crystal; symmetry; method; result
TlTm2CuS4; #63; r²SCAN; "a-axis electron effective mass 0.29 mₑ; b-axis electron effective mass 0.86 mₑ; electron effective mass along [001] 6.2 mₑ"
Rb2SrNp2O7; #139; r²SCAN; m_e* in the ab plane 1.6 mₑ
NaBaLaH6; #143; r²SCAN; "m_e* in the ab plane 1.1 mₑ; electron effective mass along [001] 0.72 mₑ"
CsK2Na3Cl6; #12; r2SCAN+rVV10; "b-axis electron effective mass 0.42 mₑ; electron effective mass m* along a direction tilted 8° from the reciprocal axis a* 0.44 mₑ; electron effective mass at 8° from the c axis 0.45 mₑ"
K2UCl5; #62; r2SCAN+U; "a-axis electron effective mass 8.1 mₑ; electron effective mass along [001] 33 mₑ; b-axis electron effective mass 44 mₑ"
La2ZrN2S2; I4/mmm; r²SCAN; m_e* in the ab plane 0.23 mₑ
AgZnRhF6; #163; r²SCAN; "m_e* in the ab plane 6.9 mₑ; electron effective mass along [001] 5.0 mₑ"
FrEuBi; #129; r2SCAN+rVV10; "m_e* in the ab plane 0.27 mₑ; electron effective mass along [001] 0.35 mₑ"
CsTbTe4; P4/nbm; r2SCAN+rVV10; "m_e* in the ab plane 0.41 mₑ; electron effective mass along [001] 4.3 mₑ"
CuAu-ordered Ga0.5Al0.5N; #115; r²SCAN; "m_e* in the ab plane 0.25 mₑ; electron effective mass along [001] 0.33 mₑ"
Mn2ScS4; #76; r²SCAN; "m_e* in the ab plane 16 mₑ; electron effective mass along [001] 14 mₑ"
Cs2KBi; P63/mmc; r2SCAN+rVV10; "m_e* in the ab plane 0.18 mₑ; electron effective mass along [001] 0.16 mₑ"